Computed values

| formula | symmetry | system | functional | remark | result |
|---|---|---|---|---|---|
| ordered Hf₀.₅Zr₀.₅O₂ | P1̄ | p-type transport | HSE06+SOC | - | Seebeck coefficient α for a doping density of 1e+18/cm³ at 900 K 786 μV K⁻¹; Seebeck coefficient α for a doping density of 1e+19/cm³ at 900 K 588 μV K⁻¹; Seebeck coefficient α for a doping density of 1e+20/cm³ at 900 K 390 μV K⁻¹; Seebeck coefficient α for a doping density of 1e+21/cm³ at 900 K 193 μV K⁻¹ |
| monoclinic Cu₂HfSe₃ | C2/m | p-type transport | r2SCAN+SOC | The undoped crystal's own electrons and holes change the coefficient by 10 μV/K or more up to 10¹⁸ per cm³ at 600 K and up to 10¹⁹ at 900 K, and the second set's often at heavier doping and lower temperature too. Those values, of which some even have their sign reversed, hang on the gap, and on giving electrons and holes the same relaxation time. r2SCAN usually makes a gap too narrow | Seebeck coefficient α for a doping density of 1e+18/cm³ at 900 K -66 μV K⁻¹; Seebeck coefficient α for a doping density of 1e+19/cm³ at 900 K 398 μV K⁻¹; Seebeck coefficient α for a doping density of 1e+20/cm³ at 900 K 338 μV K⁻¹; Seebeck coefficient α for a doping density of 1e+21/cm³ at 900 K 161 μV K⁻¹ |
| tetragonal CaAg₂SiTe₄ | I4̄2m | mobile electrons | r2SCAN+SOC | - | Seebeck coefficient α for a doping density of 1e+18/cm³ at 900 K -672 μV K⁻¹; Seebeck coefficient α for a doping density of 1e+19/cm³ at 900 K -475 μV K⁻¹; Seebeck coefficient α for a doping density of 1e+20/cm³ at 900 K -282 μV K⁻¹; Seebeck coefficient α for a doping density of 1e+21/cm³ at 900 K -110 μV K⁻¹ |
| orthorhombic Bi₂Te₃ | Fmm2 | p-type transport | HSE06+SOC | - | Seebeck coefficient α for a doping density of 1e+18/cm³ at 900 K -54 μV K⁻¹; Seebeck coefficient α for a doping density of 1e+20/cm³ at 900 K 177 μV K⁻¹; Seebeck coefficient α for a doping density of 1e+21/cm³ at 900 K 128 μV K⁻¹ |
| monoclinic SrScO(AsO₄) | C2/c | mobile electrons | HSE06+SOC | - | Seebeck coefficient α for a doping density of 1e+18/cm³ at 900 K -545 μV K⁻¹; Seebeck coefficient α for a doping density of 1e+19/cm³ at 900 K -349 μV K⁻¹; Seebeck coefficient α for a doping density of 1e+20/cm³ at 900 K -166 μV K⁻¹ |
| cubic Er₃AlC | Pm3̄m | p-type transport | r2SCAN+SOC | The undoped crystal's own electrons and holes change the coefficient by 10 μV/K or more up to 10²⁰ per cm³ at 300 K, up to 10²¹ at 600 K and up to 10²¹ at 900 K, and the second set's often at heavier doping and lower temperature too. Those values, of which some even have their sign reversed, hang on the overlap, and on giving electrons and holes the same relaxation time. r2SCAN can close a real gap. In the DFT code and without spin-orbit coupling, HSE06 gives these bands no gap | Seebeck coefficient α for a doping density of 1e+18/cm³ at 900 K -28 μV K⁻¹; Seebeck coefficient α for a doping density of 1e+19/cm³ at 900 K -27 μV K⁻¹; Seebeck coefficient α for a doping density of 1e+20/cm³ at 900 K -15 μV K⁻¹; Seebeck coefficient α for a doping density of 1e+21/cm³ at 900 K 77 μV K⁻¹ |
| monoclinic NaInW₂O₈ | P2/c | p-type transport | HSE06+SOC | - | Seebeck coefficient α for a doping density of 1e+18/cm³ at 900 K 824 μV K⁻¹; Seebeck coefficient α for a doping density of 1e+19/cm³ at 900 K 626 μV K⁻¹; Seebeck coefficient α for a doping density of 1e+20/cm³ at 900 K 428 μV K⁻¹; Seebeck coefficient α for a doping density of 1e+21/cm³ at 900 K 233 μV K⁻¹ |
| tetragonal MgGa₂SiN₄ | I4̄2m | mobile electrons | HSE06+SOC | - | Seebeck coefficient α for a doping density of 1e+18/cm³ at 900 K -484 μV K⁻¹; Seebeck coefficient α for a doping density of 1e+19/cm³ at 900 K -289 μV K⁻¹; Seebeck coefficient α for a doping density of 1e+20/cm³ at 900 K -124 μV K⁻¹ |